Calculated properties

- NpSrF6 (Fm-3m): r²SCAN+U magnitude of the spin contribution to the neptunium magnetic moment in the presence of SOC 2.46 Bohr magnetons, net spin moment with SOC 2.88 μB per formula unit
- SnAu4Ag5 (P-1): DFT-r2SCAN minimum Ag–Au interatomic distance 2.89 Å, NN Ag–Ag separation 2.91 Å, minimum Au–Sn interatomic distance 2.91 Å
- PdCoSrGe2 (I-4m2): DFT-r2SCAN density of states at the Fermi energy 0.36 per eV per atom
- PbK2O2 (P-1): DFT-r2SCAN conduction-band effective mass at 7° from [01−1] 0.52 m₀, me* at 28° from the (100) plane normal 1.1 m₀, conduction-band effective mass at 9° from [111] 1.5 m₀
- Ta5ZrC5 (C2/m): DFT-r2SCAN imaginary dielectric function ε2 (interband only) at 0.5 eV 56, imaginary dielectric function ε2 (interband only) at 0.75 eV 39, imaginary dielectric function ε2 (interband only) at 1 eV 31, imaginary dielectric function ε2 (interband only) at 1.25 eV 26, imaginary dielectric function ε2 (interband only) at 1.5 eV 22, imaginary dielectric function ε2 (interband only) at 2 eV 19
- Sr2Rh4Ge3Sb (P-4m2): DFT-r2SCAN theoretical band gap in the presence of spin-orbit coupling 0.00 eV
- Cu2ZnSiTe2S2 (C2), Si vacancy: r²SCAN with HSE06 band edges (2+/1+) double donor level above the valence band 0.49 eV, (2+/1+) double donor level below the conduction band 1.29 eV, (1-/2-) double acceptor level above the valence band 0.60 eV, (1-/2-) double acceptor level below the conduction band 1.18 eV, (2-/3-) triple acceptor level above the valence band 1.56 eV, (2-/3-) triple acceptor level below the conduction band 0.22 eV
- Zn2AuCa3 (P4/mmm): DFT-r2SCAN compression modulus 42 GPa
- MoLa2O6 (I-42m): DFT-PBEsol photon energy at which the absorption coefficient reaches 10 μm⁻¹ 4.067 eV, 589 nm reflectivity 15.38 %, index of refraction at 589 nm 2.291, extinction coefficient at 589 nm 0.000, index of refraction at 193 nm 2.005, extinction coefficient at 193 nm 1.332
- NaCrTiO4 (Imma): r²SCAN with spin–orbit coupling magnetocrystalline anisotropy energy per unit volume 0.094 MJ/m³, magnetocrystalline anisotropy energy 0.047 meV per magnetic atom
- NiAg2O3 (C2/m): r²SCAN+U magnetic moment per atom 0.00 μB/atom
- In3Ir2TiZr2 (Amm2): DFT-r2SCAN compression modulus 139 GPa